Calculated properties

Compound  Space group  Theory  Result
PbSi₂  #119  MACE-MPA-0 (machine-learned potential)  cell volume (12 atoms) 322.0 Å³
Sn2NF4I  Pmmm  PBE+D3(BJ)  cell volume (8 atoms) 190.7 Å³
Ti₅B₆  #65  r²SCAN  unit cell volume 220.2 Å³; number of formula units Z 2; volume per atom 10.01 Å³
Re₂C  #194  r²SCAN  unit-cell volume 69.06 Å³; number of formula units Z 2
Zr₅Pt  #123  r²SCAN  volume of the unit cell (6 atoms) 130.0 Å³
Ti₅CN₄  #12  PET-OMat-S (machine-learned potential)  cell volume V (20 atoms) 194.7 Å³
Ge₅SSe₃Te  #160  PBE0-1/3  volume of the conventional unit cell (hexagonal axes, 30 atoms) 715.6 Å³; volume per atom 23.85 Å³
CuAl₇  #166  PET-OMat-S (machine-learned potential)  cell volume V (hexagonal axes) 376.7 Å³; number of formula units Z 3
HfZrTa2V4Ge4  I4mm  MACE-MPA-0 (machine-learned potential)  unit-cell volume 383.2 Å³; number of atoms in the cell 24
Ag5In  P-62m  r²SCAN  volume of the unit cell (Z = 1) 107.6 Å³; volume per atom 17.94 Å³
cubic ZrPt₃  -  r²SCAN  unit cell volume 65.04 Å³; number of formula units Z 1
YCuAl  #189  r²SCAN  unit cell volume 171.2 Å³; number of atoms in the cell 9; volume per atom 19.02 Å³